DFT results

According to LDA, GeBi2Te4 (R-3m) has a unit cell volume (hexagonal axes, Z = 3) of 650.4 Å³. According to HSE06+D3, ZnCN2 (zinc cyanamide) (I-42d, No. 122) has a cell volume V of 416.0 Å³ and a number of formula units Z of 8. At the r²SCAN level, ordered Mg0.5Hg1.5In (P-6m2, No. 187) shows a unit-cell volume (6 atoms) of 145.8 Å³ and a volume per atom of 24.30 Å³. According to HSE06, LuInW2O8 (P-3m1, No. 164) has a volume of the conventional unit cell of 236.1 Å³ and a number of atoms in the cell of 12. According to MACE-MPA-0 (machine-learned potential), LiBS2 (lithium metathioborate) (I-42d, No. 122) has a volume of the conventional unit cell (Z = 4) of 237.8 Å³. At the PBEsol level, Ba2Ag2Se3 (C2/m) shows a volume of the unit cell (28 atoms) of 762.0 Å³. According to r²SCAN, CsTlRuH6 (F-43m, No. 216) has a conventional cell volume (Z = 4) of 507.3 Å³. According to PBE, Tl3BS3 (P2_1/m, No. 11) has a cell volume V (14 atoms) of 392.8 Å³ and a volume per atom of 28.06 Å³. At the PBEsol level, CoNiSi2 (P2_1, No. 4) shows a unit-cell volume of 86.29 Å³ and a number of atoms in the cell of 8. At the PBE+U level, Ag6V2O7 (P2/c, No. 13) shows a cell volume of 474.9 Å³ and a number of atoms in the cell of 30. At the r²SCAN+rVV10 level, K2SnCl4·H2O (Pnma) shows a cell volume V (Z = 4) of 877.6 Å³. According to PET-MAD-S 1.6 (machine-learned potential), Ag2VPO6 (C2/m) has a unit cell volume (40 atoms) of 490.1 Å³ and a volume per atom of 12.25 Å³. At the SevenNet-l3i5 (machine-learned potential) level, Cu2AlInO4 (R-3m) shows a conventional cell volume (hexagonal axes) of 583.8 Å³ and a number of formula units Z of 6. At the r²SCAN level, Rb2ReClF5 (I4mm, No. 107) shows a unit cell volume (Z = 2) of 359.5 Å³ and a volume per atom of 19.97 Å³. At the r²SCAN+rVV10 level, KNa4I5 (Immm, No. 71) shows a volume of the conventional unit cell of 697.0 Å³ and a number of formula units Z of 2. At the HSE12 level, ordered Sr0.5Ca0.5PdAg (Imm2, No. 44) shows a cell volume (12 atoms) of 257.7 Å³. According to PET-OMat-S (machine-learned potential), CeNiSi4 (Cmcm, No. 63) has a unit cell volume (24 atoms) of 390.1 Å³. According to PBE, Mg3CdF8 (Amm2, No. 38) has a volume of the conventional unit cell of 611.4 Å³ and a number of formula units Z of 4. At the r²SCAN level, Th2Si (I4/m) shows a unit cell volume (Z = 4) of 327.2 Å³. At the PBE level, Hf4Ti2SiGeO16 (Pmmm) shows a unit-cell volume of 272.1 Å³, a number of formula units Z of 1 and a volume per atom of 11.34 Å³. According to PBEsol, Nb3CoSb (P2_1/m, No. 11) has a cell volume (Z = 2) of 173.7 Å³. According to PBE, epsilon-ZrH2 (I4/mmm) has a conventional cell volume of 55.36 Å³ and a number of atoms in the cell of 6. At the r²SCAN level, Zr2TiNb3 (P-6m2, No. 187) shows a unit-cell volume of 116.4 Å³, a number of atoms in the cell of 6 and a volume per atom of 19.41 Å³. According to PBEsol, Co5Ga6 (Immm) has a volume of the conventional unit cell of 268.0 Å³ and a number of formula units Z of 2. According to r²SCAN, Cu2GaTiS4 (I-4, No. 82) has a unit cell volume (Z = 2) of 305.4 Å³. At the r²SCAN level, CaMn3Au2 (P6/mmm) shows a unit cell volume of 117.4 Å³ and a number of atoms in the cell of 6. At the revPBE level, InBAs2 (P-4m2, No. 115) shows a volume of the unit cell of 84.75 Å³ and a number of formula units Z of 1. At the r²SCAN level, Mg2AlSi3 (P4/mmm) shows a volume of the conventional unit cell of 98.64 Å³ and a number of atoms in the cell of 6. According to PBE, LaTaO4 (lanthanum tantalate) (P-4m2, No. 115) has a unit cell volume of 76.87 Å³ and a number of atoms in the cell of 6. According to r²SCAN, Co4Ga3Ge (P4/mmm, No. 123) has a cell volume V of 93.70 Å³, a number of atoms in the cell of 8 and a volume per atom of 11.71 Å³. According to PBEsol, Nb4AlC2As (P-6m2, No. 187) has a conventional cell volume (8 atoms) of 113.7 Å³. At the PBE level, Hf4TeS3O20 (Pm) shows a cell volume V of 461.0 Å³ and a number of atoms in the cell of 28.